Computed values

CsLu3Cu2Te6 in C2/m / r2SCAN+rVV10 / net moment per formula unit 0.00 μB
SnBi2CaO8 in C2/m / r2SCAN / net moment per formula unit 0.00 μB
Mn2VSb3 in P63/mcm / r2SCAN / net moment per formula unit 9.88 μB
AgYS2 in P-3m1 / r2SCAN+rVV10 / net moment per formula unit 0.00 μB
LaAlI in R-3m / r2SCAN (remark: the magnetic order is undecided) / net moment per formula unit 0.16 μB
Ag3MgCa2 in R-3m / PBEsol / net moment per formula unit 0.00 μB
ThIrH in P-6m2 / r2SCAN / net moment per formula unit 0.00 μB
ScIr7 in Fm-3m / r2SCAN / net moment per formula unit 0.00 μB